Simulation summary

[DFT-PBE] BaCaHf2O6 (P4/mmm): unit-cell volume (10 atoms) = 142.6 Å³
[DFT-r2SCAN] defect chalcopyrite magnesium gallium selenide: unit-cell volume = 358.4 Å³, number of atoms in the cell = 14
[DFT-r2SCAN] Mn3Ru (Fm-3m): unit-cell volume = 224.0 Å³, number of formula units Z = 4
[PET-OMAD-S (machine-learned potential)] Ti4O5 (I4/m): unit-cell volume = 176.5 Å³, number of formula units Z = 2
[r2SCAN+rVV10] Y7RhBr12 (R-3): unit-cell volume (hexagonal axes, Z = 3) = 1846 Å³
[DFT-PBEsol] CdPbSb2 (I-42d): unit-cell volume = 572.8 Å³, number of formula units Z = 4
[PBE+D3(BJ)] AgAuIn2N2I2 (C2): unit-cell volume = 393.2 Å³, number of atoms in the cell = 16
[EAM (force field)] CoNi6Al (P4/mmm): unit-cell volume = 91.89 Å³, number of formula units Z = 1, volume per atom = 11.49 Å³